Computed values

Crystal; Space group; System; Theory; Remark; Result
Ba5SrAu3; P2/m, No. 10; -; r²SCAN; -; "N_5d(EF) of Ba in states/(eV·Ba atom) 0.84; N_4d(EF) of Sr in states/(eV·Sr atom) 0.51; N_5d(EF) of Au in states/(eV·Au atom) 0.023"
Pb3Ge5; Pmm2, No. 25; lattice fixed to that of Sn3Ge5; HSE; -; calculated band gap Eg 0.0 eV
Fd-3m ZnGa2O4(111) on Pnna BiTaO4(010); -; -; r2SCAN+rVV10; -; "work of separation per unit area 2.40 J m-2; shortest nearest-neighbour distance across the interface 1.75 Å; interface dipole (ID) 0.234 eV"
LaIr3Cu2; P6/mmm, No. 191; -; r²SCAN; -; ΔHf -0.4 eV/atom
ordered ZnTe0.25Se0.75; P-43m, No. 215; Zn interstitial migration, ion charge: 2, path: the easiest; r2SCAN+rVV10 on a learned potential's paths; -; E_mig 0.32 eV
Ti2Mo; I4/mmm; -; HSE; without LO-TO splitting; ω_max(Γ) 306 1/cm
Ba2ZnGe2O7; P-421m; N on O's site, site 2c at 0 0.5 0.84; r2SCAN with HSE06 band edges; -; "zero-phonon energy for electron capture at a centre of charge 0 2.84 eV; mean energy of the phonons coupled to electron capture by a center of charge 0 56 meV; vertical emission energy for radiative electron capture by the 0 state 1.75 eV"
CoFeP4O12; C2/c; -; r2SCAN+U; -; "electron DOS mass mde 21 m₀; effective density of states in the conduction band at 300 K 2.5e+21 cm^-3; spacing of the two lowest conduction bands in the spin channel of the CBM 0.00 eV; m*_DOS,h 24 m₀; effective density of states in the valence band at 300 K 2.9e+21 cm^-3; VB1–VB2 splitting in the spin channel of the VBM 0.00 eV"